Simulation summary

According to r2SCAN meta-GGA, tetragonal NiPt$_6$Cu (space group P4/mmm) has a magnitude of m$_s$(Ni) with SOC of 1.03 μB.
According to r2SCAN+U, monoclinic Ni$_3$Mn$_3$Te$_2$O$_{16}$ (space group Cm) has a magnitude of m$_s$(Mn) with SOC of 2.61 μB and a total spin moment (SOC included) of 9.00 μB per formula unit.